DFT results

Formula	Space group	Method	Electron weighted mobility μ_w (mobility × DOS mass^(3/2)) [cm²/Vs]	μ_e along c [cm²/Vs]
CdP4Si2Zn	I-4	PBEsol, with HSE06's band energies	150	260